Computed values

crystal & symmetry & method & result \\
\hline
RbKCd$_2$Br$_6$ & C2/c, #15 & r2SCAN+rVV10 & principal EFG component V$_{zz}$ at the Rb site 2.94 ×10²¹ V/m²; EFG asymmetry parameter η at the Rb site 0.86; magnitude of C$_Q$(Rb) 9.48 MHz; highest Rb NQR frequency 5.29 MHz; principal EFG component V$_{zz}$ at the K site 0.79 ×10²¹ V/m²; EFG asymmetry parameter η at the K site 0.07 \\
Zr2Rh2Ge & C2/c & DFT-r2SCAN & principal EFG component V$_{zz}$ at the Ge site 4.80 ×10²¹ V/m²; EFG asymmetry parameter η at the Ge site 0.06; magnitude of C$_Q$(Ge) 22.8 MHz; highest Ge NQR frequency 3.79 MHz \\
Ba$_{12}$Ag$_6$In & Im$\bar{3}$, #204 & DFT-r2SCAN & principal EFG component V$_{zz}$ at the Ba site -4.60 ×10²¹ V/m²; EFG asymmetry parameter η at the Ba site 0.85; magnitude of C$_Q$(Ba) 26.3 MHz; highest Ba NQR frequency 14.6 MHz; principal EFG component V$_{zz}$ at the Ag site 7.57 ×10²¹ V/m²; EFG asymmetry parameter η at the Ag site 0.31 \\
ZnSiF6 & R-3 & DFT-r2SCAN & principal EFG component V$_{zz}$ at the Zn site -0.46 ×10²¹ V/m²; EFG asymmetry parameter η at the Zn site 0.00; magnitude of C$_Q$(Zn) 1.35 MHz; highest Zn NQR frequency 0.405 MHz; principal EFG component V$_{zz}$ at the Si site -0.099 ×10²¹ V/m²; EFG asymmetry parameter η at the Si site 0.00 \\
ZrTaCu$_2$Ge$_4$ & P4mm, #99 & DFT-r2SCAN & principal EFG component V$_{zz}$ at the Zr site 1.29 ×10²¹ V/m²; EFG asymmetry parameter η at the Zr site 0.00; magnitude of C$_Q$(Zr) 5.50 MHz; highest Zr NQR frequency 1.65 MHz; principal EFG component V$_{zz}$ at the Ta site -9.75 ×10²¹ V/m²; EFG asymmetry parameter η at the Ta site 0.00 \\
Sc$_2$Ni$_3$Ru & R$\bar{3}$m, #166 & DFT-r2SCAN & principal EFG component V$_{zz}$ at the Sc site 0.92 ×10²¹ V/m²; EFG asymmetry parameter η at the Sc site 0.00; magnitude of C$_Q$(Sc) 4.87 MHz; highest Sc NQR frequency 1.04 MHz; principal EFG component V$_{zz}$ at the Ni site -2.37 ×10²¹ V/m²; EFG asymmetry parameter η at the Ni site 0.54 \\
Mg$_4$NbPt$_5$ & P4/mmm, #123 & DFT-r2SCAN & principal EFG component V$_{zz}$ at the Nb site 0.88 ×10²¹ V/m²; EFG asymmetry parameter η at the Nb site 0.00; magnitude of C$_Q$(Nb) 6.82 MHz; highest Nb NQR frequency 1.14 MHz \\
Ba2Sr3Ca4 & C2/m & DFT-r2SCAN & principal EFG component V$_{zz}$ at the Ba site -2.32 ×10²¹ V/m²; EFG asymmetry parameter η at the Ba site 0.03; magnitude of C$_Q$(Ba) 13.3 MHz; highest Ba NQR frequency 6.63 MHz \\
Sr$_2$CaPd & Pnma, #62 & DFT-r2SCAN & principal EFG component V$_{zz}$ at the Sr site 2.86 ×10²¹ V/m²; EFG asymmetry parameter η at the Sr site 0.66; magnitude of C$_Q$(Sr) 21.1 MHz; highest Sr NQR frequency 3.39 MHz; principal EFG component V$_{zz}$ at the Ca site -2.97 ×10²¹ V/m²; EFG asymmetry parameter η at the Ca site 0.20 \\
FePt$_6$In & P4/mmm, #123 & DFT-r2SCAN & principal EFG component V$_{zz}$ at the Fe site 0.56 ×10²¹ V/m²; principal EFG component V$_{zz}$ at the In site 1.91 ×10²¹ V/m²; EFG asymmetry parameter η at the In site 0.13; magnitude of C$_Q$(In) 35.7 MHz; highest In NQR frequency 5.95 MHz \\
SrBi$_2$Se$_4$ & R$\bar{3}$m, #166 & r2SCAN+rVV10 & principal EFG component V$_{zz}$ at the Sr site -1.57 ×10²¹ V/m²; EFG asymmetry parameter η at the Sr site 0.00; magnitude of C$_Q$(Sr) 11.6 MHz; highest Sr NQR frequency 1.93 MHz; principal EFG component V$_{zz}$ at the Bi site 3.61 ×10²¹ V/m²; EFG asymmetry parameter η at the Bi site 0.00 \\
NaAg2PtBr8 & P2/m & r2SCAN+rVV10 & principal EFG component V$_{zz}$ at the Na site 0.43 ×10²¹ V/m²; EFG asymmetry parameter η at the Na site 0.76; magnitude of C$_Q$(Na) 1.08 MHz; highest Na NQR frequency 0.589 MHz; principal EFG component V$_{zz}$ at the Ag site -2.97 ×10²¹ V/m²; EFG asymmetry parameter η at the Ag site 0.14 \\
CuMnGaS$_4$ & P4$_1$22, #91 & DFT-r2SCAN & principal EFG component V$_{zz}$ at the Cu site 1.32 ×10²¹ V/m²; EFG asymmetry parameter η at the Cu site 0.77; magnitude of C$_Q$(Cu) 7.00 MHz; highest Cu NQR frequency 3.83 MHz; principal EFG component V$_{zz}$ at the Mn site -0.47 ×10²¹ V/m²; EFG asymmetry parameter η at the Mn site 0.56 \\
La$_4$Co$_2$Ni$_5$ & P2/m, #10 & DFT-r2SCAN & principal EFG component V$_{zz}$ at the Co site 4.18 ×10²¹ V/m²; EFG asymmetry parameter η at the Co site 0.89; magnitude of C$_Q$(Co) 42.5 MHz; highest Co NQR frequency 8.33 MHz \\
BaSb$_2$Se$_4$ & Cc, #9 & r2SCAN+rVV10 & principal EFG component V$_{zz}$ at the Ba site -4.01 ×10²¹ V/m²; EFG asymmetry parameter η at the Ba site 0.39; magnitude of C$_Q$(Ba) 22.9 MHz; highest Ba NQR frequency 11.7 MHz \\
MgInGaSe$_4$ & I$\bar{4}$, #82 & r2SCAN+rVV10 & principal EFG component V$_{zz}$ at the Mg site 0.43 ×10²¹ V/m²; EFG asymmetry parameter η at the Mg site 0.00; magnitude of C$_Q$(Mg) 2.05 MHz; highest Mg NQR frequency 0.614 MHz; principal EFG component V$_{zz}$ at the In site 0.45 ×10²¹ V/m²; EFG asymmetry parameter η at the In site 0.00 \\
BaAgAs & P$\bar{6}$m2, #187 & r2SCAN+rVV10 & principal EFG component V$_{zz}$ at the Ba site -5.31 ×10²¹ V/m²; EFG asymmetry parameter η at the Ba site 0.00; magnitude of C$_Q$(Ba) 30.3 MHz; highest Ba NQR frequency 15.1 MHz; principal EFG component V$_{zz}$ at the Ag site 22.2 ×10²¹ V/m²; EFG asymmetry parameter η at the Ag site 0.00 \\
C$_6$H$_{10}$O & P2$_1$2$_1$2$_1$, #19 & r2SCAN+rVV10 & principal EFG component V$_{zz}$ at the O site -18.2 ×10²¹ V/m²; EFG asymmetry parameter η at the O site 0.31; magnitude of C$_Q$(O) 11.3 MHz; highest O NQR frequency 3.32 MHz \\
RbTlAu$_2$Se$_2$ & Amm2, #38 & r2SCAN+rVV10 & principal EFG component V$_{zz}$ at the Rb site -4.69 ×10²¹ V/m²; EFG asymmetry parameter η at the Rb site 0.72; magnitude of C$_Q$(Rb) 15.1 MHz; highest Rb NQR frequency 8.20 MHz; principal EFG component V$_{zz}$ at the Tl site 11.0 ×10²¹ V/m² \\
Sr$_2$YPd$_4$Ge$_3$ & P$\bar{4}$m2, #115 & DFT-r2SCAN & principal EFG component V$_{zz}$ at the Sr site 2.73 ×10²¹ V/m²; EFG asymmetry parameter η at the Sr site 0.26; magnitude of C$_Q$(Sr) 20.1 MHz; highest Sr NQR frequency 3.34 MHz; principal EFG component V$_{zz}$ at the Y site 8.89 ×10²¹ V/m²; EFG asymmetry parameter η at the Y site 0.00 \\
La$_3$MnFeS$_7$ & P6$_3$, #173 & DFT-r2SCAN & principal EFG component V$_{zz}$ at the La site 10.5 ×10²¹ V/m²; EFG asymmetry parameter η at the La site 0.72; magnitude of C$_Q$(La) 52.5 MHz; highest La NQR frequency 10.6 MHz; principal EFG component V$_{zz}$ at the Mn site -0.54 ×10²¹ V/m²; EFG asymmetry parameter η at the Mn site 0.00 \\
CuPd2S4 & Fd-3m & DFT-r2SCAN & principal EFG component V$_{zz}$ at the Cu site 0.00 ×10²¹ V/m²; principal EFG component V$_{zz}$ at the S site -0.12 ×10²¹ V/m²; EFG asymmetry parameter η at the S site 0.00; magnitude of C$_Q$(S) 0.200 MHz; highest S NQR frequency 0.100 MHz \\
Ba2SrAl2P4 & C2/m & r2SCAN+rVV10 & principal EFG component V$_{zz}$ at the Ba site -1.54 ×10²¹ V/m²; EFG asymmetry parameter η at the Ba site 0.29; magnitude of C$_Q$(Ba) 8.80 MHz; highest Ba NQR frequency 4.46 MHz; principal EFG component V$_{zz}$ at the Sr site 8.92 ×10²¹ V/m²; EFG asymmetry parameter η at the Sr site 0.11 \\
Cs$_3$NaNp$_2$S$_6$ & C2/m, #12 & r2SCAN+rVV10 & principal EFG component V$_{zz}$ at the Na site 0.44 ×10²¹ V/m²; EFG asymmetry parameter η at the Na site 0.46; magnitude of C$_Q$(Na) 1.09 MHz; highest Na NQR frequency 0.567 MHz \\
FeRh$_6$Ga & C2/m, #12 & DFT-r2SCAN & principal EFG component V$_{zz}$ at the Fe site -0.37 ×10²¹ V/m²; EFG asymmetry parameter η at the Fe site 0.47; principal EFG component V$_{zz}$ at the Ga site -0.90 ×10²¹ V/m²; EFG asymmetry parameter η at the Ga site 0.23; magnitude of C$_Q$(Ga) 3.70 MHz; highest Ga NQR frequency 1.87 MHz \\
Zr2Co & Cmcm & DFT-r2SCAN & principal EFG component V$_{zz}$ at the Co site 7.25 ×10²¹ V/m²; EFG asymmetry parameter η at the Co site 0.62; magnitude of C$_Q$(Co) 73.7 MHz; highest Co NQR frequency 15.1 MHz \\
ScMgB & P$\bar{3}$m1, #164 & DFT-r2SCAN & principal EFG component V$_{zz}$ at the Sc site 1.15 ×10²¹ V/m²; EFG asymmetry parameter η at the Sc site 0.00; magnitude of C$_Q$(Sc) 6.10 MHz; highest Sc NQR frequency 1.31 MHz; principal EFG component V$_{zz}$ at the Mg site -0.74 ×10²¹ V/m²; EFG asymmetry parameter η at the Mg site 0.00 \\
MnSc$_3$O$_7$ & P2$_1$, #4 & r2SCAN+U & principal EFG component V$_{zz}$ at the Mn site -2.40 ×10²¹ V/m²; EFG asymmetry parameter η at the Mn site 0.97; magnitude of C$_Q$(Mn) 19.2 MHz; highest Mn NQR frequency 5.09 MHz \\
Sc$_2$Co$_4$Ga$_3$ & C2/m, #12 & DFT-r2SCAN & principal EFG component V$_{zz}$ at the Sc site 1.70 ×10²¹ V/m²; EFG asymmetry parameter η at the Sc site 0.06; magnitude of C$_Q$(Sc) 9.06 MHz; highest Sc NQR frequency 1.94 MHz \\
CaYPd4In2 & P-6m2 & DFT-r2SCAN & principal EFG component V$_{zz}$ at the Ca site -2.15 ×10²¹ V/m²; EFG asymmetry parameter η at the Ca site 0.00; magnitude of C$_Q$(Ca) 2.12 MHz; highest Ca NQR frequency 0.454 MHz; principal EFG component V$_{zz}$ at the Y site -4.74 ×10²¹ V/m²; EFG asymmetry parameter η at the Y site 0.00 \\
La2ZrRh4As3 & P-4m2 & DFT-r2SCAN & principal EFG component V$_{zz}$ at the La site 3.42 ×10²¹ V/m²; EFG asymmetry parameter η at the La site 0.60; magnitude of C$_Q$(La) 17.0 MHz; highest La NQR frequency 3.51 MHz; principal EFG component V$_{zz}$ at the Zr site 5.82 ×10²¹ V/m²; EFG asymmetry parameter η at the Zr site 0.00 \\
silicon monoselenide & Imma, #74 & r2SCAN+rVV10 & principal EFG component V$_{zz}$ at the Si site -3.19 ×10²¹ V/m²; EFG asymmetry parameter η at the Si site 0.96; principal EFG component V$_{zz}$ at the Se site -38.9 ×10²¹ V/m²; EFG asymmetry parameter η at the Se site 0.34 \\